Simulation summary

ordered Ba0.5Ca0.5PdIn2 (space group Amm2) was studied in r2SCAN meta-GGA, where its heat of formation equals -0.67 eV per atom.